DFT results

At the SG4 level, NiRhSi4 in P4/mmm, no. 123 (remark: doubtful) shows a density of states within about 0.4 eV of the Fermi energy of 0.238 states/eV per atom.
According to WC, TaMo2 in Fd-3m has a density of states within about 0.2 eV of the Fermi energy of 1.083 states/eV per atom.
At the DFT (r2SCAN) level, Ba2Pd4ZnSb3 in P-4m2, no. 115 shows a volume per atom of 24 Å³ per atom.
According to DFT (r2SCAN), AuGeAs2 in C2/m, no. 12 (+3% biaxial strain in the (100) plane, other dimensions held) has a density of states within about 0.2 eV of the Fermi energy of 0.306 states/eV per atom, an avg. Fermi velocity v_F of 9.037 10⁵ m/s, an E_strained − E_unstrained of 16.73 meV atom⁻¹ and a mean biaxial stress (tension positive) of 4.097 GPa.
According to r²SCAN+rVV10, Ca2MgSb2 in Cmc2_1, no. 36 has a B_0 of 36 GPa.
At the r²SCAN+rVV10 level, a (111) slab of pentahydrite (MgSO4·5H2O) shows an E_surf of 0.3 J/m^2.
At the GW (G₀W₀@PBEsol) level, InGa3Al2N6 in C222, no. 21 (-2% biaxial strain in the (001) plane) shows a calculated band gap E_g of 3.0 eV.
At the r²SCAN+U level, Cs4PuBr6 in Cmce, no. 64 shows a Pu magnetic moment of 5.59 Bohr magnetons.
At the DFT (r2SCAN) level, BaPdGa3 in Cmcm, no. 63 shows a B_0 of 66 GPa.
At the hybrid DFT (HSE06) level, a freestanding sheet of SrGe2As2 in R-3m, no. 166 (2 layers) shows a surface electron affinity (EA) of 3.7 eV.
According to DFT (r2SCAN), BaIr2PdGa4 in R-3m, no. 166 has a calculated SOC-corrected band gap of 0.00 eV.
According to hybrid DFT (HSE06), double perovskite strontium aluminum tantalate in Fm-3m, no. 225 has a calculated smallest direct band-gap energy E_g,dir of 5.23 eV and a calculated SOC-corrected band gap of 5.13 eV.
At the hybrid DFT (HSE06) level, Co(Si) in glassy SiO2 (mean over sites) (remark: this method missed its lab check; a learned potential made the glass; HSE06 spreads holes too much in silica; only 1 of 6 sites gave a value) shows a vertical transition level (0 → +1) relative to the valence band maximum of -0.47 eV and a vertical charge transition level below the CBM, charge 0 to +1 of 7.95 eV.
At the r²SCAN with HSE06 band edges level, Si(As) in Ta4Co5As5 in I-4, no. 82 (site 8g at 0.09 0.21 0.75, in the growth that favours it most) (remark: further charges may be stable) shows a defect formation energy with E_F halfway between the VBM and CBM of 0.87 eV.
According to DFT (r2SCAN), MnFe6Ge6 in Immm has a V_zz(Mn) of -0.35 ×10²¹ V/m², an asymmetry parameter of the electric field gradient at Mn of 0.95, an abs(C_Q) for Mn of 2.79 MHz and a highest NQR transition frequency for Mn of 0.743 MHz.
According to DFT (r2SCAN), YCo3Ga2 in Cmmm, no. 65 has a Ga 4p PDOS per atom integrated over occupied states of 2.5 and an E_F-referenced center of mass of the occupied Ga 4p partial DOS of -3.29 eV.
At the r²SCAN shifted to the HSE06 gap level, bismuth tantalate (BiTaO4) in Pnna, no. 52 shows a n (E ∥ a, λ = 589 nm) of 2.30, a n_b(589 nm) of 2.31 and a RI at 589 nm (along c) of 2.27.
According to hybrid DFT (HSE06), Al(Hf)–Ta(Hf) in hafnia (HfO2) in Pca2_1, no. 29 (remark: some electrons of Al_Hf–Ta_Hf(-6) may be the host's own; Al_Hf–Ta_Hf(-6) may not be converged; some electrons of Al_Hf–Ta_Hf(-8) may be the host's own; Al_Hf–Ta_Hf(-8) may not be converged) has a (6-/8-) transition level above the valence band of 5.95 eV and a (6-/8-) transition level below the conduction band of 0.13 eV.
At the PET-MAD-S 1.6 (machine-learned potential) level, Pd3Se in Cmcm, no. 63 shows a G_H of 31.97 GPa, a Hill-averaged Young's modulus of 88.00 GPa, an ω_max(Γ) of the simulation cell of 245.3 cm-1, a ν_H of 0.376, an isotropic aggregate V_P of 4.013 km/s and a transverse wave speed c_T in a polycrystalline solid of 1.787 km/s.
At the DFT (r2SCAN) level, La2Au4ZnSn in P-3m1 shows a bulk resistivity times mean free path along the axis where the product is largest of 18.3 ×10⁻¹⁶ Ω m².
According to DFT (r2SCAN), MgTaCo4 in F-43m has an unscreened plasma frequency of 3.24 eV, a Fermi-surface rms average of v_F of 2.26 ×10⁵ m/s, a bulk resistivity × electron mean free path of 11.7 ×10⁻¹⁶ Ω m² and a degree of spin polarization of the current of 1 %.
At the r²SCAN+U level, BiCrO3 in Pnma shows a calculated density of 8.80 g cm⁻³ and an energy relative to competing phases of 20 meV atom⁻¹. In experiments on BiCrO3 (perovskite, C2/c), the density is 8.715 g/cm³ (from unit-cell volume).
At the DFT (r2SCAN) level, InBiTeSe in R3m, no. 160 (1 + 1 superlattice) shows a B_0 of 32 GPa.
At the DFT (r2SCAN) level, ordered Mg0.5Zn0.5S in Pmc2_1, no. 26 (at 300 K) shows a κ_L of 14 W/(m·K), a lattice thermal conductivity without isotope scattering of 15 W/(m·K), a lattice thermal conductivity including grain-boundary scattering (100 nm grains) of 6.7 W/(m·K), a phonon thermal diffusivity D_ph of 8.2 mm²/s, a constant-volume heat capacity of 1.74 MJ/(m³ K) and a heat-capacity-weighted anharmonic linewidth (% of frequency) of 1.0.